{"compound": "wurtzite ZnO", "space_group": "P63mc", "system": "V on Zn's site", "method": "r2SCAN with HSE06 band edges", "remark": "further charges may be stable", "(3+/2+) charge transition level above the VBM [eV]": 1.02, "(3+/2+) charge transition level below the CBM [eV]": 1.51, "(2+/+) charge transition level above the VBM [eV]": 1.61, "(2+/+) charge transition level below the CBM [eV]": 0.92}
{"compound": "MnSc6O12", "space_group": "R-3", "method": "r2SCAN+U", "saturation magnetization [T]": 0.11}
{"compound": "trigonal LiNi₅Sn₃", "space_group": "P3m1, No. 156", "system": "(0001)-oriented surface", "method": "r²SCAN", "non-dissociative CO₂ adsorption energy with the r2SCAN functional [eV]": -0.09}
{"compound": "orthorhombic Li₂PdF₅", "space_group": "Cmcm, No. 63", "method": "r²SCAN", "me* [m0]": 3.20}
{"compound": "tetragonal Ni₅InP", "space_group": "P4/mmm, No. 123", "system": "S substitutional on P (S(P)), site fraction 1/4", "method": "r2SCAN+SOC", "remark": "doubtful: the average over energy may be far from the value at the Fermi level itself, and can even change the other way", "density of electronic states g(E) within roughly 0.4 eV on either side of the Fermi level [states/eV per atom]": 0.408}
{"compound": "monoclinic HfO2", "space_group": "P21/c", "system": "S on O's site next to interstitial O", "method": "HSE06", "remark": "S_O–O_i(+2) has rearranged away from the named sites", "metastable (3+/2+) charge transition level above the VBM [eV]": 0.78, "metastable (3+/2+) charge transition level below the CBM [eV]": 4.91, "metastable (2+/+) charge transition level above the VBM [eV]": 3.51, "metastable (2+/+) charge transition level below the CBM [eV]": 2.18}
{"compound": "orthorhombic InGa₃PSb₃", "space_group": "Pmm2, No. 25", "system": "fixed InAl₃PSb₃ cell", "method": "GGA-PBEsol", "min. optical phonon freq. at Γ (imag. as negative) [cm^-1]": 36.43}
{"compound": "orthorhombic Y₂Rh₂Zn", "space_group": "Immm, No. 71", "method": "r²SCAN", "Im ε_inter at ħω = 3 eV": 15, "Im ε_inter at ħω = 5 eV": 6.4}
{"compound": "trigonal Tl₃Mg₂MnCl₉", "space_group": "P-3m1, No. 164", "method": "r2SCAN+U+rVV10", "Mn quadrupolar coupling magnitude [MHz]": 0.417, "highest Mn NQR frequency [MHz]": 0.125}
{"compound": "orthorhombic NbMo₅", "space_group": "Cmmm, No. 65", "method": "r²SCAN", "Nb 4d orbital occupancy per atom": 4.1, "EF-referenced center of mass of the occupied Nb 4d partial DOS [eV]": -2.61, "Mo 4d orbital occupancy per atom": 5.2, "EF-referenced center of mass of the occupied Mo 4d partial DOS [eV]": -2.73}
{"compound": "tetragonal Li₂PuF₈", "space_group": "I4/mmm, No. 139", "method": "r2SCAN+U", "Pu–F nearest-neighbor distance [Å]": 2.11, "Li–F nearest-neighbor distance [Å]": 2.22}
{"compound": "hexagonal Sc₄SnN₃", "space_group": "P6₃/mmc, No. 194", "method": "r²SCAN", "absorption cross section per particle volume (C_abs/V) for a small sphere immersed in water, 400 to 700 nm [μm²/μm³]": 23, "absorption cross section per particle volume (C_abs/V) for a small sphere immersed in water, 700 to 1350 nm [μm²/μm³]": 7.5}